DFT results

SiSn [P3m1, #156]; MACE-MPA-0 (machine-learned potential); unit-cell volume: 164.6 Å³; number of formula units Z: 3
RbLiWO4 [P31c]; PET-MAD-S 1.6 (machine-learned potential); unit-cell volume: 252.4 Å³; number of atoms in the cell: 14
Al4N3P [Pm]; SevenNet-l3i5 (machine-learned potential); unit-cell volume: 100.1 Å³; number of formula units Z: 1
Ti₃Ru [P4/mmm, #123]; AM05; unit-cell volume (Z = 1): 61.44 Å³; volume per atom: 15.36 Å³